DFT results

When GeCdSeTe (P-6m2, hexagonal) is calculated with rev-vdW-DF2, the unit-cell volume is 253.4 Å³ and the number of formula units Z is 2.

When Nd6N3S4Br (Pnma, orthorhombic) is calculated with r²SCAN, the unit-cell volume (Z = 4) is 1266 Å³.